Ni6Rh2Pt (space group C2/m) by r2SCAN => net magnetic moment 7.28 μB per formula unit
AuBr₃ (space group P2₁/c) by r²SCAN+rVV10 => net magnetic moment 0.00 μB per formula unit
CdZn4Te5 (space group I-4) by r²SCAN+rVV10 => net magnetic moment 0.00 μB per formula unit
L12 Pd₃Lu by r2SCAN => net magnetic moment 0.00 μB per formula unit
B20 MnSi (space group P2₁3) by r²SCAN+rVV10 => net magnetic moment 2.0 μB per formula unit
Cu₅LaPO (space group P4/nmm) by r²SCAN+rVV10 => net magnetic moment 0.00 μB per formula unit
Ag4AuF5 (space group Immm) by r2SCAN => net magnetic moment 0.00 μB per formula unit
ZnBe3Te4 (space group P-4m2) by r2SCAN => net magnetic moment 0.00 μB per formula unit
PO2 (space group Cm) by r²SCAN+rVV10 => net magnetic moment 0.00 μB per formula unit
AsCrF₆ (space group R3̄) by HSE06 (remark: another spin order may be lower) => net magnetic moment 3.00 μB per formula unit
VTa₃O₈ (space group Cmmm) by PBE (remark: other calculations of this phase find no net moment) => net magnetic moment 3.19 μB per formula unit
ZnGe₃Nb₂O₉ (space group Cm) by r2SCAN => net magnetic moment 0.00 μB per formula unit
α-ZrS₂O₈ by r2SCAN => net magnetic moment 0.00 μB per formula unit
NaKTe₂ (space group Pmma) by r²SCAN+rVV10 => net magnetic moment 0.00 μB per formula unit
Ru2PtGa3 (space group Cmmm) by r2SCAN => net magnetic moment 0.00 μB per formula unit
ZnNa₅SiP (space group P6̄m2) by LAK => net magnetic moment 0.00 μB per formula unit